Calculated properties

crystal & symmetry & case & method & remark & result \\
\hline
Rb₄As₂S₅ & Cm, #8 & - & r²SCAN+rVV10 & - & electron density of states mass 1.8 m_e; effective density of conduction states at 300 K 5.8e+19 per cm³; distance to the next conduction band 0.14 eV; hole mass 4.1 m_e; hole density of states mass 5.1 m_e; effective density of valence states at 300 K 2.9e+20 per cm³ \\
W₃Ti/HfSiO₄ interface & - & - & r²SCAN with HSE06 band edges & a learned potential made the glass; doubtful & hole barrier 4.64 eV \\
NiRh₄ZnIn₂ & P4/mmm, #123 & - & r2SCAN & - & nearest neighbours (Ni–Rh) 2.66 Å; nearest neighbours (Rh–In) 2.66 Å; nearest neighbours (Rh–Zn) 2.69 Å \\
WPt₂S₄Te₂ & C2/m, #12 & - & PET-OMat-S (machine-learned potential) & - & bulk modulus 25 GPa \\
VSnPtS₆ & Cm, #8 & neutral vanadium self-interstitial, 27-atom host supercell & PBEsol+DMFT & - & largest lasting moment of a d shell in the paramagnet 2.224 μB; largest instantaneous moment of a d shell 2.559 μB \\
HfFeSb & P6̄2m, #189 & - & r2SCAN & - & log moment slope with log volume 1.30; hydrostatic bulk modulus 127 GPa \\
ZrTiGe & Ima2 & - & HSE06 & - & calculated band gap 0.0 eV \\
Y₂RuZn₂ & C2/m, #12 & - & r2SCAN & - & volume 21 Å³/atom \\